According to SevenNet-l3i5 (machine-learned potential), orthorhombic barium lead oxide has a unit cell volume of 330.6 Å³, a number of formula units Z of 4 and a volume per atom of 16.53 Å³.
At the WC level, Rb2Pb2AsBi in P3m1 shows a cell volume of 229.3 Å³, a number of atoms in the cell of 6 and a volume per atom of 38.21 Å³.